Na2MnGeS4 (I-4)
functional: r2SCAN
unit cell volume (16 atoms): 377.0 Å³

CdHg4S3Te2 (Cm)
functional: B3LYP
unit cell volume: 623.2 Å³
number of atoms in the cell: 20

CdO$_{2}$Se$_{2}$Sr$_{2}$Zn (Cm, monoclinic)
functional: BEEF-vdW
unit cell volume (16 atoms): 376.5 Å³
volume per atom: 23.53 Å³

gallium(II) telluride (I4/mcm, tetragonal)
functional: MACE-MPA-0 (machine-learned potential)
unit cell volume: 459.1 Å³
number of atoms in the cell: 16
volume per atom: 28.69 Å³

H$_{4}$Th$_{2}$Tl (I4/mcm, tetragonal)
functional: r²SCAN+rVV10
unit cell volume (28 atoms): 394.2 Å³

Ir$_{3}$Np$_{2}$Pb (P6$_{3}$/mmc, hexagonal)
functional: r2SCAN
unit cell volume: 238.3 Å³
number of atoms in the cell: 12

Rh$_{2}$Se$_{6}$Sr (P$\bar{3}$1m, trigonal)
functional: WC
unit cell volume (9 atoms): 213.1 Å³

Cl$_{6}$CsMoNa (P312, trigonal)
functional: SevenNet-0 (machine-learned potential)
remark: doubtful: it relaxed to a cell whose proportions differ from the given one's by over 8%
unit cell volume (9 atoms): 303.3 Å³
volume per atom: 33.70 Å³

Ca2CuO2I2 (P4/mcc)
functional: r²SCAN+U+rVV10
unit cell volume: 1564 Å³
number of atoms in the cell: 70
volume per atom: 22.34 Å³

Au2InGaTe4 (I-42m)
functional: LDA
unit cell volume: 485.3 Å³
number of formula units Z: 2

YCoGa4 (Pmma)
functional: r2SCAN
unit cell volume (Z = 2): 198.7 Å³
volume per atom: 16.56 Å³

CuP2 (P21/c)
functional: PBE
unit cell volume (Z = 4): 195.6 Å³

Al$_{2}$As$_{6}$Ga$_{5}$P (R3m, rhombohedral)
functional: r2SCAN
unit cell volume (hexagonal axes): 941.8 Å³
number of atoms in the cell: 42
volume per atom: 22.42 Å³

Y2Hf5O13 (P1)
functional: PBE
unit cell volume: 241.8 Å³
number of formula units Z: 1
volume per atom: 12.09 Å³

AlSc$_{2}$Si$_{2}$ (Immm, orthorhombic)
functional: r2SCAN
unit cell volume: 174.9 Å³
number of atoms in the cell: 10

As$_{3}$CuHf$_{2}$ (P$\bar{4}$m2, tetragonal)
functional: r²SCAN+SOC
unit cell volume (6 atoms): 107.9 Å³
volume per atom: 17.99 Å³

H$_{3}$K$_{8}$O (R$\bar{3}$m, rhombohedral)
functional: r²SCAN+rVV10
unit cell volume (hexagonal axes, Z = 3): 1265 Å³

AuBa$_{2}$S$_{4}$Sb (Pmmm, orthorhombic)
functional: PET-OMat-S (machine-learned potential)
unit cell volume: 237.2 Å³
number of formula units Z: 1

Pd$_{9}$Ti$_{2}$Zr (P4/mmm, tetragonal)
functional: r2SCAN
unit cell volume (Z = 1): 181.9 Å³
volume per atom: 15.16 Å³

BaAg2SnS4 (I222)
functional: HSE06
unit cell volume: 410.4 Å³
number of atoms in the cell: 16

AsPdSc (F$\bar{4}$3m, cubic)
functional: r2SCAN
unit cell volume: 226.6 Å³
number of formula units Z: 4
volume per atom: 18.88 Å³

Ca$_{3}$Co$_{2}$O$_{7}$ (Cmc2$_{1}$, orthorhombic)
functional: r²SCAN+U
unit cell volume (48 atoms): 521.8 Å³

SeTi$_{3}$ (Cmcm, orthorhombic)
functional: MACE-MPA-0 (machine-learned potential)
unit cell volume (16 atoms): 262.7 Å³

SnTe$_{4}$Ti (P3m1, trigonal)
functional: r²SCAN+rVV10
unit cell volume (Z = 1): 182.7 Å³

CaP$_{2}$Rh$_{2}$ (I4/mmm, tetragonal)
functional: LDA
unit cell volume (10 atoms): 149.5 Å³

AgPt$_{6}$Sc (P4/mmm, tetragonal)
functional: PBEsol
unit cell volume (Z = 1): 123.1 Å³

Bi$_{5}$Pt$_{2}$ (C2/c, monoclinic)
functional: r²SCAN+rVV10
unit cell volume (Z = 4): 755.2 Å³

Ca$_{2}$Pd$_{3}$Si (R$\bar{3}$m, rhombohedral)
functional: SCAN
unit cell volume (hexagonal axes, 18 atoms): 322.4 Å³

CuCd2GaTe4 (I-42m)
functional: HSE06+D3
unit cell volume: 475.5 Å³
number of atoms in the cell: 16

AsPd$_{2}$ (Cmc2$_{1}$, orthorhombic)
functional: r2SCAN
unit cell volume: 375.6 Å³
number of formula units Z: 8

InMgPdTi (F$\bar{4}$3m, cubic)
functional: OFR2
unit cell volume (16 atoms): 277.4 Å³

sulphur dioxide (P4$_{3}$2$_{1}$2, tetragonal)
functional: PET-OMAD-S (machine-learned potential)
unit cell volume: 251.1 Å³
number of formula units Z: 4